DFT results

| Compound | Space group | Case | Theory | Result |
|---|---|---|---|---|
| HgCdS2 | P3m1 | - | HSE06 with spin–orbit coupling | undoped Seebeck coefficient (900 K) -495 μV/K |
| K5EuTaP4 | Cc | - | r2SCAN+U | Curie Weiss temperature -7.8 K |
| Co3Sc2Zr | P4/mmm | (101) facet, 11.8 Å thick | DFT-HSE06 | net magnetic moment 0.3 μB/atom |
| P3Sn4 | R-3m | - | Eliashberg theory (on r2SCAN's linear response, with PBEsol's spin-orbit correction) | Sommerfeld coefficient γ in r2SCAN, with any correction for spin-orbit coupling 6.67 mJ/(mol K²); superconducting temperature by anisotropic Eliashberg theory in r2SCAN, with any correction for spin-orbit coupling 0.9 K; electron-phonon coupling λ 0.47; superconducting temperature by isotropic Eliashberg theory 0.8 K; London penetration depth without defects in r2SCAN, with any correction for spin-orbit coupling 51 nm; coherence length without defects in r2SCAN, with any correction for spin-orbit coupling 985 nm |